{"formula": "Sc3IrCu2Al3", "sg": "P-62m", "xc": "r2SCAN", "unscreened free-carrier plasma energy ħω_p [eV]": 3.67, "minimum Drude plasma frequency over polarization directions [eV]": 3.15, "lowest plasmon frequency [eV]": 15.15, "plasmonic figure of merit −ε′/ε″ at 633 nm": 0.07, "solar energy absorption of an opaque layer [%]": 41, "visible light transmission (VLT) through a 10 nm film [%]": 32}
{"formula": "VCr3Al2C2", "sg": "P3m1", "xc": "r2SCAN", "remark": "metallic, and in good metals electrons carry most of the heat", "Pugh's ratio B/G": 1.19, "compressional wave velocity [km s⁻¹]": 8.05, "S-wave velocity VS [km s⁻¹]": 5.07, "average acoustic velocity [km s⁻¹]": 5.58, "Debye temp. [K]": 737, "κ_min [W m⁻¹ K⁻¹]": 2.0}
{"formula": "Rb2CoF4", "sg": "I4/mmm", "case": "(100) surface plane, outermost layer Rb2CoF4, subsurface Rb2CoF4", "xc": "r2SCAN+U", "γ_surf [J m⁻²]": 0.4}
{"formula": "Ti4Ni2As3", "sg": "Amm2", "xc": "r2SCAN", "plasma energy [eV]": 1.85, "√⟨v_F²⟩ [×10⁵ m/s]": 1.77, "λ × ρ0 [×10⁻¹⁶ Ω m²]": 27.2, "lowest plasma frequency ωp [eV]": 1.43, "maximum plasma frequency [eV]": 2.08, "resistivity scaling figure of merit ρλ for the best axis [×10⁻¹⁶ Ω m²]": 22.3}
{"formula": "Ru3O8", "sg": "P21/c", "xc": "r2SCAN+U", "ΔHf [eV per atom]": -0.7}
{"formula": "RuIrO4", "sg": "Cmmm", "case": "uniaxial strain ∥ [010]: +3%, transverse dimensions constant", "xc": "rSCAN", "density of states within about 0.2 eV of the Fermi energy [states/eV per atom]": 0.470, "ΔE vs. the undeformed cell [meV atom⁻¹]": 13.71, "uniaxial stress σ (positive in tension) [GPa]": 13.90}
{"formula": "Zr3Sn", "sg": "Cmcm", "case": "(001) surface plane, 5.1 Å thick film", "xc": "PBEsol", "density of states within about 0.2 eV of the Fermi energy [states/eV per atom]": 1.166}
{"formula": "Na2BeGeSe3S", "sg": "P1", "case": "(001) in-plane biaxial strain of +1.5%", "xc": "r2SCAN", "ΔE vs. the undeformed cell [meV atom⁻¹]": 2.745, "avg. in-plane stress (+ = tension) [GPa]": 1.145}
{"formula": "KUH2Br8", "sg": "P-1", "xc": "r2SCAN+rVV10", "average Bader charge of K [e]": 0.87, "average Bader charge of U [e]": 2.27, "average Bader charge of H [e]": 0.20, "average Bader charge of Br [e]": -0.44}
{"formula": "La3Cu3Bi4", "sg": "I-43d", "case": "temperature: 300, bands: hse06, carriers: holes, doping: 19", "xc": "strained cells' levels (r2SCAN, without spin-orbit coupling)", "valence-band deformation potential [eV]": 1.3}
{"formula": "Rh3Zn2Sb", "sg": "P-3m1", "xc": "RPA@r2SCAN", "ΔHf [eV per atom]": -0.5}
{"formula": "Zr6O", "sg": "P-31m", "xc": "r2SCAN", "superconducting pairing gap [meV]": 0.046, "London penetration depth λL [nm]": 82, "superconducting coherence length [nm]": 1100, "renormalized Sommerfeld coefficient γ0(1 + λep) [mJ/(K² mol of formula units)]": 13, "electronic density of states N(EF) for both spin directions [per eV per atom]": 0.57, "Drude plasma frequency [eV]": 2.9}